Calculated properties

CuF6Pt (space group Cc, monoclinic) (T = 300 K) was studied in r2SCAN, where its frequency ω at which the normalized cumulative κL reaches 50% equals 54 cm-1 and its frequency ω at which the normalized cumulative κL reaches 90% equals 154 cm-1.
Within r2SCAN, CaNb2O11P2 (space group C2/c, monoclinic) (T = 300 K) is found to have a frequency ω at which the normalized cumulative κL reaches 50% of 67 cm-1 and a frequency ω at which the normalized cumulative κL reaches 90% of 275 cm-1.
Within r2SCAN+rVV10, Ge3S2Se (space group P21/m, monoclinic) (T = 600 K) is found to have a frequency ω at which the normalized cumulative κL reaches 50% of 58 cm-1 and a frequency ω at which the normalized cumulative κL reaches 90% of 109 cm-1.
Within r2SCAN, Ti3W (space group Fm-3m, cubic) (T = 300 K) is found to have a frequency ω at which the normalized cumulative κL reaches 50% of 75 cm-1 and a frequency ω at which the normalized cumulative κL reaches 90% of 171 cm-1.
orthorhombic AlDyO3 (T = 300 K) was studied in r2SCAN, where its frequency ω at which the normalized cumulative κL reaches 50% equals 73 cm-1 and its frequency ω at which the normalized cumulative κL reaches 90% equals 311 cm-1.
Within r2SCAN, α-Hf (T = 600 K) is found to have a frequency ω at which the normalized cumulative κL reaches 50% of 93 cm-1 and a frequency ω at which the normalized cumulative κL reaches 90% of 122 cm-1.
O5Ta2 (space group Cmcm, orthorhombic) (T = 300 K) was studied in r2SCAN, where its frequency ω at which the normalized cumulative κL reaches 50% equals 59 cm-1 and its frequency ω at which the normalized cumulative κL reaches 90% equals 271 cm-1.
Within r2SCAN, YSc3O6 (space group P21/m) (at 600 K) is found to have a frequency ω at which the normalized cumulative κL reaches 50% of 94 cm-1 and a frequency ω at which the normalized cumulative κL reaches 90% of 283 cm-1.
GeLiNdO4 (space group Pbcn, orthorhombic) (T = 300 K) was studied in r2SCAN, where its frequency ω at which the normalized cumulative κL reaches 50% equals 62 cm-1 and its frequency ω at which the normalized cumulative κL reaches 90% equals 161 cm-1.
Within r2SCAN+U, Al2O7V2 (space group C2/c, monoclinic) (T = 600 K) is found to have a frequency ω at which the normalized cumulative κL reaches 50% of 103 cm-1 and a frequency ω at which the normalized cumulative κL reaches 90% of 460 cm-1.
Within r2SCAN, CuF6MgRh (space group P42nm, tetragonal) (T = 300 K) is found to have a frequency ω at which the normalized cumulative κL reaches 50% of 56 cm-1 and a frequency ω at which the normalized cumulative κL reaches 90% of 131 cm-1.
NiO3Sn (space group R-3, rhombohedral) (T = 600 K) was studied in r2SCAN+U, where its frequency ω at which the normalized cumulative κL reaches 50% equals 66 cm-1 and its frequency ω at which the normalized cumulative κL reaches 90% equals 201 cm-1.
Within r2SCAN, beta-AlH3 (T = 300 K) is found to have a frequency ω at which the normalized cumulative κL reaches 50% of 119 cm-1 and a frequency ω at which the normalized cumulative κL reaches 90% of 207 cm-1.
popovite (As2Cu5O10) (T = 300 K) was studied in r2SCAN, where its frequency ω at which the normalized cumulative κL reaches 50% equals 50 cm-1 and its frequency ω at which the normalized cumulative κL reaches 90% equals 204 cm-1.
Within r2SCAN, Er3PrS6 (space group P21/m, monoclinic) (T = 300 K) is found to have a frequency ω at which the normalized cumulative κL reaches 50% of 44 cm-1 and a frequency ω at which the normalized cumulative κL reaches 90% of 102 cm-1.
O6PtSnSr2 (space group P21/c, monoclinic) (T = 300 K) was studied in r2SCAN, where its frequency ω at which the normalized cumulative κL reaches 50% equals 60 cm-1 and its frequency ω at which the normalized cumulative κL reaches 90% equals 226 cm-1.